Computed values

According to r²SCAN, tetragonal CaRuIrAs2 [I-4m2, no. 119] has a volume of the conventional unit cell of 187.8 Å³ and a number of formula units Z of 2.
According to r²SCAN, tetragonal YFe4B4 [P42/nmc, no. 137] has a unit cell volume of 180.9 Å³ and a number of formula units Z of 2.
According to GGA-PBEsol, hexagonal SiSn [P63mc, no. 186] has a unit cell volume (4 atoms) of 107.5 Å³ and a volume per atom of 26.88 Å³.
According to GGA-PBEsol, orthorhombic In3GaPSb3 [Pmm2, no. 25] has a unit cell volume of 245.2 Å³ and a number of formula units Z of 1.
According to r²SCAN, orthorhombic barium bismuth niobate [Cmc21, no. 36] has a conventional cell volume (56 atoms) of 804.7 Å³.
According to GGA-PBEsol, cubic Pb4Te3S [Pm-3m, no. 221] has a unit cell volume of 254.2 Å³, a number of formula units Z of 1 and a volume per atom of 31.78 Å³.
At the GGA-PBEsol level, C14 Mg2Y shows a cell volume of 304.0 Å³ and a number of formula units Z of 4.
At the GGA-PBE level, monoclinic Co2Be7Si2 [Cm, no. 8] shows a volume of the conventional unit cell (Z = 2) of 195.1 Å³.